* 4H-AlN, Be(Al) defect, 2b site at fractional coordinates 1/3, 2/3, 0.25, optimal growth conditions for forming this defect: r²SCAN with HSE06 band edges (remark: further charges may be stable) formation energy with Fermi level at valence band top (charge +3) 2.71 eV, formation energy with Fermi level at valence band top (charge +2) 3.00 eV, formation energy with Fermi level at valence band top (charge +1) 3.29 eV, formation energy with Fermi level at valence band top (charge 0) 2.42 eV, formation energy with Fermi level at valence band top (charge -1) 3.86 eV
* ZnAlAsS (R3m, rhombohedral), V(Al) defect, defect formation energy minimized over growth conditions: r²SCAN with HSE06 band edges formation energy with Fermi level at valence band top (charge +3) 1.96 eV, formation energy with Fermi level at valence band top (charge +2) 2.76 eV, formation energy with Fermi level at valence band top (charge 0) 3.49 eV, formation energy with Fermi level at valence band top (charge -1) 4.17 eV, formation energy with Fermi level at valence band top (charge -2) 5.23 eV, formation energy with Fermi level at valence band top (charge -3) 7.13 eV
* GeSb2Te4 (R3m, rhombohedral), Sb(Ge) defect, defect formation energy minimized over growth conditions: r²SCAN+rVV10 with HSE06 band edges (remark: further charges may be stable) formation energy with Fermi level at valence band top (charge +1) 0.04 eV, formation energy with Fermi level at valence band top (charge 0) 0.44 eV
* SrY2O4 (Fd-3m, cubic), V(Y) defect, defect formation energy minimized over growth conditions: r²SCAN with HSE06 band edges formation energy with Fermi level at valence band top (charge +1) 5.06 eV, formation energy with Fermi level at valence band top (charge 0) 6.01 eV, formation energy with Fermi level at valence band top (charge -2) 8.13 eV, formation energy with Fermi level at valence band top (charge -3) 10.01 eV